First-principles data

Sr<sub>2</sub>TaO<sub>3</sub>N (Cmcm, no. 63), Sr–Ta antisite pair, charge: 0 by DFT-r2SCAN -> energy to exchange two nearby atoms 5.52 eV
Fe<sub>5</sub>Co<sub>3</sub>Pt<sub>2</sub> (P4/mmm, no. 123) by DFT-PBEsol -> net moment 2.0 μB/atom